Calculated properties

Si3Ge (space group C2/m) was studied in SOGGA11, where its unit-cell volume equals 328.4 Å³ and its number of atoms in the cell equals 16.

Within DFT-r2SCAN, orthorhombic Ti₃Sb (space group Cmcm, #63) is found to have a unit-cell volume of 281.1 Å³ and a number of formula units Z of 4.

Within r²SCAN+D3(BJ), monoclinic N₃SO₂F (sulfuryl azide fluoride) (space group Cc, #9) (remark: doubtful: two programs disagree under rVV10) is found to have a unit-cell volume (28 atoms) of 390.2 Å³.

cubic Ba₂NiWO₆ (barium nickel tungstate) (space group Fm-3m, #225) was studied in PBEsol+U, where its unit-cell volume (40 atoms) equals 519.9 Å³.

Within DFT-r2SCAN, tetragonal BeSnP₂ (space group I-42d, #122) is found to have a unit-cell volume of 317.9 Å³ and a number of formula units Z of 4.

Within vdW-DF-cx, tetragonal IrCuZn₄ (space group P4/mmm, #123) is found to have a unit-cell volume (Z = 1) of 97.91 Å³ and a volume per atom of 16.32 Å³.

orthorhombic WS₃ (tungsten(VI) sulfide) (space group Imma, #74) was studied in PET-OMat-S (machine-learned potential), where its unit-cell volume equals 320.6 Å³ and its number of formula units Z equals 4.

Within r²SCAN+U, monoclinic SrMn(PO₄)₂ (space group C2/m, #12) is found to have a unit-cell volume of 293.8 Å³, a number of formula units Z of 2 and a volume per atom of 12.24 Å³.

tetragonal ordered Ta₀.₈Nb₀.₂C (space group I4/mmm, #139) was studied in DFT-PBE, where its unit-cell volume (20 atoms) equals 224.3 Å³.

rhombohedral NaSr₂CsCl₆ (space group R3, #146) was studied in PET-MAD-S 1.6+D3(BJ) (machine-learned potential), where its unit-cell volume (hexagonal axes) equals 972.3 Å³ and its number of formula units Z equals 3.

hexagonal ScGaO₃ (space group P6₃cm, #185) was studied in DFT-r2SCAN, where its unit-cell volume (Z = 6) equals 326.1 Å³ and its volume per atom equals 10.87 Å³.

Within DFT-PBE, cubic ordered Al₀.₇₅Ga₀.₂₅Bi (space group P-43m, #215) is found to have a unit-cell volume (8 atoms) of 269.1 Å³.

hexagonal lanthanum oxysulphide was studied in DFT (LDA), where its unit-cell volume (5 atoms) equals 93.90 Å³.

trigonal Ga₃Al₃P₄As₂ (space group P3m1, #156) was studied in DFT-r2SCAN, where its unit-cell volume (Z = 1) equals 254.2 Å³.

tetragonal TmNi₂B₂C (thulium nickel borocarbide) (space group I4/mmm, #139) was studied in r²SCAN+D4, where its unit-cell volume equals 124.8 Å³ and its number of formula units Z equals 2.

Within r²SCAN+rVV10, VSI (space group P21/m) is found to have a unit-cell volume (6 atoms) of 152.9 Å³.